Calculated properties

At the HSE level, MgHg2Zn2Te5 (space group C2) shows an energy relative to the ordered I-4m2 structure of 0.454 meV per atom.